First-principles data

rhombohedral BaHgO2 [R-3m]
functional: SCAN
volume of the conventional unit cell (hexagonal axes, Z = 3): 288.3 Å³

tetragonal BaCo2Ge2 [I4/mmm]
functional: GGA-PBE
unit cell volume (10 atoms): 198.4 Å³
volume per atom: 19.84 Å³

tetragonal AlGaSb2 [P-4m2]
functional: TPSS
volume of the unit cell: 118.6 Å³
number of formula units Z: 1
volume per atom: 29.66 Å³

NbCrMo4N6 [P3m1]
functional: PET-OMat-S (machine-learned potential)
unit cell volume: 119.9 Å³
number of formula units Z: 1
volume per atom: 9.995 Å³

tetragonal MnCoRu4Sn2 [P4/mmm]
functional: r²SCAN
conventional cell volume (Z = 1): 119.1 Å³

orthorhombic Sc7PS5 [Cmcm]
functional: r²SCAN
conventional cell volume (52 atoms): 944.3 Å³

cubic Be4SO3 [P-43m]
functional: HSE
volume of the unit cell (8 atoms): 68.19 Å³
volume per atom: 8.524 Å³

alpha-NaVO3 [C2/c]
functional: r²SCAN
conventional cell volume (40 atoms): 554.0 Å³
volume per atom: 13.85 Å³

cubic Hf3TiN4 [Pm-3m]
functional: GGA-PBEsol
cell volume: 87.30 Å³
number of formula units Z: 1

tetragonal Zr5AgHg2 [I4/mmm]
functional: r²SCAN
unit cell volume (Z = 2): 338.1 Å³

Fe3SnTe2 [P63/mmc]
functional: r2SCAN+rVV10
conventional cell volume: 255.3 Å³
number of atoms in the cell: 12
volume per atom: 21.28 Å³

SrGeF6 [R-3]
functional: HSE
unit cell volume (hexagonal axes): 434.0 Å³
number of formula units Z: 3

orthorhombic CsRbF2 [Pmmn]
functional: r²SCAN
cell volume V: 194.8 Å³
number of formula units Z: 2

tetragonal SiC [P-4m2]
functional: GFN1-xTB (tight binding)
cell volume (8 atoms): 90.51 Å³
volume per atom: 11.31 Å³

tetragonal Nb2Ni3RhAl6 [I4mm]
functional: GGA-PBEsol
unit cell volume: 324.5 Å³
number of formula units Z: 2

NaB3H8 [Pmn21]
functional: r2SCAN+rVV10
volume of the unit cell (Z = 2): 192.2 Å³
volume per atom: 8.010 Å³